Simulation summary

We ran r2SCAN meta-GGA on Ca3Si8P14 in P2_1/c and found that its elastic modulus c44 is 49.5 GPa, its elastic modulus c55 is 29.8 GPa, its elastic modulus c66 is 36.4 GPa, its elastic modulus c15 is -2.0 GPa, its elastic modulus c25 is -6.1 GPa and its elastic modulus c35 is -1.7 GPa.